crystal; space group; method; remark; result
MgO2; R-3m; PBE; -; "unit cell volume (hexagonal axes, Z = 3) 93.02 Å³; volume per atom 10.34 Å³"
CsAgLaBr6; C2, no. 5; r²SCAN+rVV10; -; unit cell volume (18 atoms) 714.4 Å³
CaNbO4; P-1; PBEsol; -; unit cell volume (Z = 2) 167.8 Å³
BaRaCaTeO6; F-43m, no. 216; PBEsol+D3(BJ); -; "unit cell volume (Z = 4) 582.8 Å³; volume per atom 14.57 Å³"
1T-germanium(IV) sulfide; P-3m1, no. 164; r²SCAN+D3(BJ); -; unit cell volume (Z = 1) 58.85 Å³
HfIrBe; Pnma, no. 62; r2SCAN; -; "unit cell volume 173.6 Å³; number of formula units Z 4"
PbSi4C4Sn; P3m1, no. 156; PET-MAD-S 1.6 (machine-learned potential); -; "unit cell volume (10 atoms) 148.3 Å³; volume per atom 14.83 Å³"
Zn4Cu3; I4/mmm, no. 139; PET-MAD-S 1.6 (machine-learned potential); -; "unit cell volume 178.2 Å³; number of formula units Z 2"
YNi3Rh2; P6/mmm, no. 191; PBE; doubtful; unit cell volume (Z = 1) 91.28 Å³
Li2TlAs; Fm-3m, no. 225; r²SCANh; -; unit cell volume (16 atoms) 298.9 Å³
W2SeTe3; P3m1, no. 156; rev-vdW-DF2; -; unit cell volume (6 atoms) 144.9 Å³
TiW2; Fmmm, no. 69; MACE-MPA-0 (machine-learned potential); -; unit cell volume (Z = 4) 193.2 Å³
LiGaSTe; Cc, no. 9; HSE06; -; "unit cell volume (16 atoms) 394.0 Å³; volume per atom 24.62 Å³"
Pb2SeS; P4/mmm; PBE; -; "unit cell volume 114.0 Å³; number of formula units Z 1"
ScAg5Si; P4/mmm, no. 123; MS-PBEl; -; unit cell volume (Z = 1) 128.1 Å³
Ni2SeS; P-4; r²SCAN+rVV10; -; unit cell volume (16 atoms) 248.0 Å³
C15H11N3O4S; P21, no. 4; r²SCAN+rVV10; -; unit cell volume (Z = 2) 668.4 Å³
NbMnNi2; P4/mmm, no. 123; r2SCAN; -; unit cell volume (4 atoms) 50.56 Å³
CoMn; P4/mmm, no. 123; HSE06; doubtful: the cells may be in different spin or electronic states, so their differences needn't come from the stated change; unit cell volume (Z = 1) 28.19 Å³
HgZn2Te3; C2221, no. 20; PET-OMat-S (machine-learned potential); -; "unit cell volume 762.9 Å³; number of atoms in the cell 24"
Ti3Ag4; I4/mmm; PBEsol; -; "unit cell volume (14 atoms) 230.0 Å³; volume per atom 16.43 Å³"
LaTeBr; P4/nmm; r²SCAN+rVV10; -; "unit cell volume 183.1 Å³; number of atoms in the cell 6; volume per atom 30.51 Å³"
β-tin germanium; -; PET-OMat-S (machine-learned potential); -; "unit cell volume 77.38 Å³; number of atoms in the cell 4; volume per atom 19.35 Å³"
CaCrMoO4; Imma, no. 74; r²SCAN+U; -; "unit cell volume (28 atoms) 353.1 Å³; volume per atom 12.61 Å³"